DFT results

Q: What does PBE give for antifluorite K₂Se?
A: The conventional cell volume (Z = 4) is 465.8 Å³.

Task: estimate the PBEsol result for tetragonal MoTiC [I4̄m2].
Answer: unit cell volume (12 atoms) 151.6 Å³ and volume per atom 12.63 Å³

Task: estimate the r²SCAN result for tetragonal AlZn₄Ti₅ [P4/mmm].
Answer: unit cell volume 155.5 Å³ and number of formula units Z 1

Task: estimate the r²SCAN result for K2LiIrH6 [P-3m1].
Answer: unit cell volume (10 atoms) 139.8 Å³

Task: estimate the rev-vdW-DF2 result for Hf2Pt2S3Se5 [P3m1].
Answer: unit cell volume 267.7 Å³ and number of formula units Z 1

Q: What does r²SCAN give for tetragonal Zn₄Lu₃ [I4/mmm]?
A: The cell volume V (14 atoms) is 276.2 Å³ and the volume per atom is 19.73 Å³.

Q: What does PET-OMat-S (machine-learned potential) give for orthorhombic Pd₃Cs₂S₄ [Fmmm]?
A: The unit cell volume is 1009 Å³, the number of atoms in the cell is 36 and the volume per atom is 28.04 Å³.

Q: What does rVV10 give for α-SrSiO3 [C2/c]?
A: The conventional cell volume is 910.2 Å³ and the number of formula units Z is 12.

Q: What does LDA+SOC give for rhombohedral BeK₂RbCsAs₂ [R3m]?
A: The unit cell volume (hexagonal axes, 21 atoms) is 725.6 Å³ and the volume per atom is 34.55 Å³.

Q: What does PET-OMat-S (machine-learned potential) give for rhombohedral Pb₃Zn₂S₃Se₂ [R3̄m]?
A: The unit cell volume (hexagonal axes) is 708.9 Å³ and the number of formula units Z is 3.

Task: estimate the r²SCAN result for LaPdGa2Si [I4mm].
Answer: unit cell volume 194.2 Å³, number of atoms in the cell 10 and volume per atom 19.42 Å³

Task: estimate the PBE result for orthorhombic Al₂Ta [Cmmm].
Answer: volume of the conventional unit cell (Z = 4) 195.0 Å³ and volume per atom 16.25 Å³

Task: estimate the r²SCAN result for 4H-SiC.
Answer: unit cell volume 82.65 Å³, number of formula units Z 4 and volume per atom 10.33 Å³

Task: estimate the MACE-MPA-0 (machine-learned potential) result for triclinic SnAg₂BeTe₄ [P1].
Answer: unit cell volume (16 atoms) 498.5 Å³

Q: What does r²SCAN give for monoclinic CdCu₂GeTeS₃ [Cm]?
A: The volume of the conventional unit cell (16 atoms) is 348.3 Å³.

Q: What does PBEsol give for hexagonal SnPtTb [P6̄2m]?
A: The unit-cell volume is 190.6 Å³ and the number of formula units Z is 3.